With GGA-PBEsol, we obtain for tetragonal Ag2CdSiTe4 [I-42m] (temperature: 300) a lattice thermal conductivity along c at 300 K by the Boltzmann equation in PBEsol of 1.10 W/(m K).